Calculated properties

In experiments on WBe22 (Fd-3m), the density is 3.23 g/cm³ (298 K). According to DFT-r2SCAN, WBe22 (Fd-3m, cubic) has a hull distance of 19 meV atom⁻¹, a cohesive energy of the solid of 4.02 eV/atom, a D(E_F) of 0.16 per eV per atom, an unrenormalised electronic heat capacity coefficient of 8.5 mJ/(mol K²), a mass per unit volume of 3.29 g cm⁻³ and a formation energy per atom including spin-orbit coupling of -0.038 eV/atom. According to PBEsol+DMFT, CrRh3Pt2 (Cm, monoclinic) has a Sommerfeld coefficient of 23.520 mJ/(mol K²). According to DFT-r2SCAN, Sr2Pd4Si3 (Cmce, orthorhombic) has a hull distance of 135 meV atom⁻¹, a cohesive energy of the solid of 4.43 eV/atom, a D(E_F) of 0.46 per eV per atom, an unrenormalised electronic heat capacity coefficient of 9.72 mJ/(mol K²) and a mass per unit volume of 6.90 g cm⁻³. At the DFT-r2SCAN level, Cu(AsF6)F (Imma, orthorhombic) shows a S_vib(50 K) of 30.6 J/(mol K), a S_vib(100 K) of 73.8 J/(mol K), a S_vib(200 K) of 152.1 J/(mol K), a S_vib(298 K) of 216.9 J/(mol K), a S_vib(600 K) of 353.7 J/(mol K) and a S_vib(1000 K) of 462.6 J/(mol K). According to DFT-r2SCAN, Ti4Fe5Al (P4/mmm, tetragonal) has a hull distance of 50 meV atom⁻¹, a cohesive energy of the solid of 4.79 eV/atom, a D(E_F) of 0.22 per eV per atom, an unrenormalised electronic heat capacity coefficient of 5.3 mJ/(mol K²) and a mass per unit volume of 6.65 g cm⁻³. According to DFT-r2SCAN, Ti4PtZn3 (Pmma, orthorhombic) has a hull distance of 55 meV atom⁻¹, a cohesive energy of the solid of 4.04 eV/atom, a D(E_F) of 0.61 per eV per atom, an unrenormalised electronic heat capacity coefficient of 11.44 mJ/(mol K²), a mass per unit volume of 7.86 g cm⁻³ and a formation energy per atom including spin-orbit coupling of -0.435 eV/atom. At the DFT-r2SCAN level, CrNiPd14 (Amm2, orthorhombic) shows a hull distance of 32 meV atom⁻¹, a cohesive energy of the solid of 4.11 eV/atom, a D(E_F) of 1.15 per eV per atom, an unrenormalised electronic heat capacity coefficient of 43.4 mJ/(mol K²) and a mass per unit volume of 11.28 g cm⁻³. At the PBEsol+DMFT level, TaTiMoPd (P4mm, tetragonal) (applied [100]–[001] shear of +4.5%) shows a Sommerfeld coefficient of 7.620 mJ/(mol K²).